Simulation summary

PdSb2O6 (P-31m)
functional: r2SCAN meta-GGA
unit-cell volume (9 atoms): 110.7 Å³
volume per atom: 12.30 Å³

CaCsBr$_3$ (Cmcm)
functional: DFT (PBEsol)
unit-cell volume (20 atoms): 693.8 Å³

FeMn$_2$V$_8$ (C2/m)
functional: r2SCAN meta-GGA
unit-cell volume (22 atoms): 279.6 Å³

GaTeCl (Pnnm)
functional: r2SCAN+rVV10
unit-cell volume (12 atoms): 344.0 Å³

ZnMgCl$_4$ (Cmmm)
functional: SevenNet-l3i5 (machine-learned potential)
unit-cell volume: 267.5 Å³
number of formula units Z: 2

Co$_4$MgLi (F$\bar{4}$3m)
functional: r2SCAN meta-GGA
unit-cell volume (24 atoms): 309.4 Å³

InRhIrTi (I$\bar{4}$m2)
functional: DFT-LDA
unit-cell volume (8 atoms): 120.4 Å³
volume per atom: 15.05 Å³

CdP2 (Pna21)
functional: r2SCAN meta-GGA
unit-cell volume: 280.7 Å³
number of formula units Z: 4
volume per atom: 23.39 Å³

Al$_2$PSb (Pmc2$_1$)
functional: PET-OMat-S (machine-learned potential)
unit-cell volume: 200.9 Å³
number of formula units Z: 2
volume per atom: 25.11 Å³

ordered Sn$_{0.3}$Ge$_{0.4}$Si$_{0.3}$ (Cm)
functional: r2SCAN meta-GGA
unit-cell volume (20 atoms): 501.5 Å³
volume per atom: 25.07 Å³

Mg2CdSe3 (C2/c)
functional: r2SCAN+rVV10
unit-cell volume (Z = 4): 508.3 Å³
volume per atom: 21.18 Å³

In3Al2Sb2As3 (R3m)
functional: HSE06 hybrid DFT
unit-cell volume (hexagonal axes): 862.0 Å³
number of formula units Z: 3

CaO
functional: DFT (PBEsol)
unit-cell volume (Z = 4): 108.4 Å³

Cu$_2$NiCo (Imm2)
functional: DFT (PBEsol)
unit-cell volume (Z = 2): 87.50 Å³

AlBNP (P$\bar{6}$m2)
functional: PET-MAD-S 1.6+D3(BJ) (machine-learned potential)
unit-cell volume (4 atoms): 57.38 Å³
volume per atom: 14.35 Å³

MgAl2Se4 (Fd-3m)
functional: r2SCAN meta-GGA
unit-cell volume: 1246 Å³
number of formula units Z: 8

LiAgSiO3 (Pmm2)
functional: DFT (PBE)
unit-cell volume: 156.7 Å³
number of formula units Z: 2
volume per atom: 13.06 Å³

InB$_3$As$_4$ (P$\bar{4}$3m)
functional: GFN1-xTB (tight binding)
unit-cell volume (8 atoms): 131.2 Å³

SrMg6Zn4 (P-6m2)
functional: r2SCAN+SOC
unit-cell volume (11 atoms): 232.4 Å³
volume per atom: 21.13 Å³

AlNi$_4$Sc$_2$Si$_3$ (P$\bar{4}$m2)
functional: DFT (PBEsol)
unit-cell volume: 137.8 Å³
number of formula units Z: 1

zinc-blende GaN (F-43m)
functional: MS2
unit-cell volume: 89.19 Å³
number of formula units Z: 4

ZrIn$_2$CdS$_6$ (I4$_1$md)
functional: r2SCAN+rVV10
unit-cell volume (80 atoms): 1880 Å³
volume per atom: 23.50 Å³

Lu2Co3NiSi4 (C222)
functional: DFT (PBEsol)
unit-cell volume (Z = 2): 276.2 Å³

Cu$_2$BaGe (R$\bar{3}$m)
functional: r2SCAN meta-GGA
unit-cell volume (hexagonal axes): 264.5 Å³
number of atoms in the cell: 12

In2SeS (P63mc)
functional: r2SCAN+D3(BJ)
unit-cell volume: 447.8 Å³
number of formula units Z: 4
volume per atom: 27.99 Å³

Rb2Cu2SiSe4 (C222)
functional: r2SCAN+rVV10
unit-cell volume (Z = 2): 460.1 Å³

Al$_2$ScLuO$_6$ (P4/mmm)
functional: SevenNet-0 (machine-learned potential)
unit-cell volume (Z = 1): 98.66 Å³
volume per atom: 9.866 Å³

Pb$_2$BF$_7$ (Cm)
functional: HSE06+D3
unit-cell volume (20 atoms): 307.2 Å³

Hf3Ge4 (Cmcm)
functional: DFT (PBEsol)
unit-cell volume (28 atoms): 500.7 Å³
volume per atom: 17.88 Å³

Ga$_4$BSb$_5$ (R3m)
functional: HSE06 hybrid DFT
unit-cell volume (hexagonal axes, Z = 3): 799.7 Å³

Mo$_2$NbTa (Pmmm)
functional: DFT (PBE)
unit-cell volume: 67.74 Å³
number of formula units Z: 1

ordered Cd$_{0.5}$Hg$_{0.5}$S (Pmn2$_1$)
functional: PET-MAD-S 1.6 (machine-learned potential)
unit-cell volume (8 atoms): 206.2 Å³